## Ti2Zr3Si3 (space group Pnma, orthorhombic)
r2SCAN results
volume of the conventional unit cell: 576.3 Å³
number of formula units Z: 4
volume per atom: 18.01 Å³

## B6C (space group R-3m, rhombohedral)
r2SCAN results
volume of the conventional unit cell (hexagonal axes): 324.7 Å³
number of atoms in the cell: 42
volume per atom: 7.730 Å³

## Ni2CdZnSe4 (space group I-42m)
vdW-DF2 results
volume of the conventional unit cell: 396.8 Å³
number of formula units Z: 2

## alpha-titanium (space group P63/mmc, hexagonal)
r2SCAN results
volume of the conventional unit cell (2 atoms): 34.60 Å³
volume per atom: 17.30 Å³

## Al2Cu3Ni2Nb (space group P3m1, trigonal)
r2SCAN results
volume of the conventional unit cell: 105.7 Å³
number of formula units Z: 1

## PaY2Rb3S6 (space group C2/m, monoclinic)
r2SCAN+rVV10 results
volume of the conventional unit cell (Z = 2): 649.9 Å³

## CuAg3Co2 (space group P3m1, trigonal)
EAM (force field) results
volume of the conventional unit cell: 86.78 Å³
number of atoms in the cell: 6
volume per atom: 14.46 Å³

## Au6Ag3Pd2 (space group C2/m, monoclinic)
r2SCAN results
volume of the conventional unit cell (22 atoms): 372.2 Å³

## Pb2In4Cd2Mn (space group Cmmm, orthorhombic)
r2SCAN results
volume of the conventional unit cell (Z = 2): 460.8 Å³
volume per atom: 25.60 Å³

## HgBeS2 (space group Cm)
BEEF-vdW results
volume of the conventional unit cell (Z = 4): 320.1 Å³

## CuLa (space group Cmcm, orthorhombic)
BEEF-vdW results
volume of the conventional unit cell: 206.1 Å³
number of formula units Z: 4

## Ruddlesden–Popper Ti2Sr3O7 (space group I4/mmm, tetragonal)
r2SCAN+rVV10 results
volume of the conventional unit cell (Z = 2): 307.2 Å³
volume per atom: 12.80 Å³

## NaCl-type stannous selenide
r2SCAN+rVV10 results
volume of the conventional unit cell (8 atoms): 213.7 Å³
volume per atom: 26.71 Å³

## iron(III) arsenate (space group I41md, tetragonal)
r2SCANh results
volume of the conventional unit cell (Z = 4): 232.6 Å³

## Mg2SiGeBi4 (space group I-4, tetragonal)
SG4 results
volume of the conventional unit cell: 530.6 Å³
number of formula units Z: 2

## RuMo2B2 (space group Pnnm, orthorhombic)
r2SCAN results
volume of the conventional unit cell: 220.2 Å³
number of atoms in the cell: 20

## Cu3Bi4AgO4Se4 (space group P-42m, tetragonal)
r2SCAN+rVV10 results
volume of the conventional unit cell (16 atoms): 280.0 Å³
volume per atom: 17.50 Å³

## chalcopyrite lithium aluminum ditelluride
HSE06+D3 results
volume of the conventional unit cell: 447.7 Å³
number of atoms in the cell: 16

## hafnium(IV) oxide (space group P3121, trigonal)
PBE results
volume of the conventional unit cell (Z = 3): 225.7 Å³
volume per atom: 25.07 Å³

## Be2BaSe3 (space group Cmcm, orthorhombic)
r2SCAN+rVV10 results
volume of the conventional unit cell: 541.9 Å³
number of atoms in the cell: 24

## K3CdBr5 (space group I4/mcm)
r2SCAN+rVV10 results
volume of the conventional unit cell (36 atoms): 1164 Å³

## Al3P2As (space group Imm2)
PBEsol results
volume of the conventional unit cell: 255.0 Å³
number of formula units Z: 2
volume per atom: 21.25 Å³

## Ti3In2Al (space group P4/mmm)
AM05 results
volume of the conventional unit cell: 105.2 Å³
number of formula units Z: 1
volume per atom: 17.54 Å³

## GaInAl2N4 (space group Cm, monoclinic)
PET-OMAD-S (machine-learned potential) results
volume of the conventional unit cell: 190.1 Å³
number of formula units Z: 2